Ba1 Se3 Si1 [#12]; r2SCAN+rVV10; unit cell volume 566.0 Å³; number of atoms in the cell 20; volume per atom 28.30 Å³
Gd2SbO2 [I4/mmm]; DFT-r2SCAN; conventional cell volume 202.5 Å³; number of formula units Z 2
Heusler Li2CaSn; r2SCAN+rVV10; conventional cell volume (Z = 4) 327.7 Å³
Bi2 O12 Si3 Sm2 [#199]; DFT-r2SCAN; unit cell volume (Z = 4) 1066 Å³; volume per atom 14.03 Å³
Ga1 N2 Y1 [#115]; PW91; cell volume (4 atoms) 60.50 Å³; volume per atom 15.12 Å³
V1 W3 [#123]; DFT-HSE06; unit-cell volume (Z = 1) 60.49 Å³
Ge1 O8 Si3 [#5]; rigid-ion Morse (force field); unit cell volume 347.7 Å³; number of atoms in the cell 24
Al1 Bi2 O6 Sc1 [#14]; DFT-PBEsol; unit-cell volume (Z = 2) 236.7 Å³; volume per atom 11.84 Å³